Within PET-OMat-S (machine-learned potential), S3SeSr6Te2 in No. 5 is found to have a unit cell volume of 762.5 Å³ and a number of formula units Z of 2.
Within DFT (PBE), GeIr2Pd2Si in No. 156 is found to have a cell volume V of 91.11 Å³ and a number of formula units Z of 1.